[revPBE] In1 Ni6 Sn1 (No. 123): volume of the unit cell (8 atoms) = 108.0 Å³
[r²SCAN] Cd2 S1 Se1 (No. 33): volume of the unit cell = 433.1 Å³, number of formula units Z = 4